Simulation summary

Within HSE, the O–H complex (O_i–H_i) in ferroelectric orthorhombic hafnia is found to have an E_bind ((H_i-O_i) (q = +1) from H_i (q = +1) + O_i (q = 0), > 0 is attractive) of 0.07 eV, an E_bind ((H_i-O_i) (q = -1) from H_i (q = +1) + O_i (q = -2), > 0 is attractive) of 0.83 eV and an E_bind ((H_i-O_i) (q = -3) from H_i (q = -1) + O_i (q = -2), > 0 is attractive) of 0.38 eV.

The Ti–N complex (Ti_Hf–N_O) in zircon-type hafnium orthosilicate was studied in PBE0, where its E_bind ((N_O-Ti_Hf) (q = -3) from N_O (q = -1) + Ti_Hf (q = -2), > 0 is attractive) equals -1.12 eV.